Computed values

Q: What does r2SCAN+rVV10 give for monoclinic Hg3Se2S (Cc)?
A: The V_zz(S) is 0.69 ×10²¹ V/m², the EFG asymmetry (S) is 0.28, the absolute value of the nuclear quadrupole coupling constant of sulfur is 1.16 MHz and the highest ν_NQR(S) is 0.587 MHz.

Task: estimate the r2SCAN meta-GGA result for Cs3As5O9 (P31m).
Answer: V_zz(Cs) 1.02 ×10²¹ V/m², EFG asymmetry (Cs) 0.55, absolute value of the nuclear quadrupole coupling constant of cesium 0.084 MHz and highest ν_NQR(Cs) 0.017 MHz

Task: estimate the r2SCAN meta-GGA result for VFe4Pt (F-43m).
Answer: V_zz(V) 0.00 ×10²¹ V/m², V_zz(Fe) -7.03 ×10²¹ V/m², EFG asymmetry (Fe) 0.00 and V_zz(Pt) 0.00 ×10²¹ V/m²

Task: estimate the r2SCAN meta-GGA result for rhombohedral WRu2Ba4O12 (R3m).
Answer: V_zz(W) 12.2 ×10²¹ V/m² and EFG asymmetry (W) 0.00